high-temperature monoclinic BiPO4 | DFT-r2SCAN | total magnetic moment: 0.00 μB/formula unit
BiCo2AsO6 (space group Cmcm) | PBE+U | total spin moment per formula unit: 0.00 μB
Sr3ZrO5 (space group Pnma) | DFT-r2SCAN | total spin moment per formula unit: 0.00 μB
AuSr2N (space group Cmcm) | DFT-r2SCAN | net magnetic moment: 0.00 μB/formula unit
Pt3Rh6Mo2Cr (space group C2/m) | DFT-r2SCAN (remark: another spin order may be lower) | magnetic moment: 3.35 μB per formula unit
Ni2Pt3MnRu2 (space group Cmmm) | DFT (LDA) (remark: another spin order may be lower) | magnetic moment: 2.5 μB/formula unit
CaCoSi (space group P4/nmm) | DFT-r2SCAN | magnetic moment: 0.00 μB per formula unit
ThZnTeO6 (space group P312) | r2SCAN+rVV10 | magnetic moment: 0.00 μB/formula unit
Fe2Se3S (space group Pc) | r2SCAN+rVV10 | net magnetic moment: 0.00 μB/formula unit
BeF2 (space group I4/mcm) | r2SCAN+rVV10 | magnetic moment: 0.00 μB per formula unit
Cr3CsS3 (space group Fmmm) | DFT-r2SCAN | net moment: 0.00 μB/formula unit
W6Y3Sr4Ba2N18 (space group Immm) | DFT-r2SCAN | magnetic moment: 0.00 μB/formula unit
NpPbNa2O6 (space group P2_1/c) | DFT-r2SCAN | magnetic moment: 0.00 μB per formula unit
HfZr3 (space group P63/mmc) | DFT-r2SCAN | magnetic moment per formula unit: 0.00 μB
PuTe2 (space group P4/nmm) | DFT-HSE06 | magnetic moment: 4.98 μB per formula unit
Ce2K2S5 (space group Cmce) | r2SCAN+rVV10 | net magnetic moment: 0.00 μB per formula unit
Ga2Rb2SeS3 (space group Cm) | r2SCAN+rVV10 | magnetic moment: 0.00 μB per formula unit
IrPt3Ni3 (space group R-3) | DFT (LDA) (remark: another spin order may be lower) | total magnetic moment per formula unit: 1.89 μB
ThGeTe (space group I4/mmm) | DFT-PBEsol | total magnetic moment: 0.00 μB/formula unit
Ca2FeTaO6 (space group P4/mmm) | LAK (remark: another spin order may be lower) | magnetic moment per formula unit: 4.89 μB
Mn3Zn2O8 (space group C2/m) | DFT-PBE | magnetic moment per formula unit: 9.00 μB
GeFeH2 (space group Cmmm) | DFT-PBE | net moment: 0.00 μB per formula unit
BiBaF6 (space group P-1) | r2SCAN+rVV10 | total magnetic moment: 0.00 μB per formula unit
In4AgTi2 (space group I4/mmm) | DFT-r2SCAN | magnetic moment per formula unit: 0.00 μB